First-principles data

crystal & space group & functional & result \\
\hline
LaPt$_2$Au$_3$ & Imm2 & DFT-LDA & crystal density 16.84 g cm⁻³; energy relative to competing phases -27 meV/atom; density of states at the Fermi energy 0.21 per eV per atom \\
Cs$_2$ZnVS$_4$ & Fddd & r2SCAN+rVV10 & net magnetic moment μ 0.00 μB per atom \\